DFT results

[MACE-MPA-0 (machine-learned potential)] MgHg3S2Se2 (R3m): cell volume per atom = 28.1 Å³ per atom
[r²SCAN+rVV10] Ru2VIn (Fm-3m): cell volume per atom = 14.7 Å³ per atom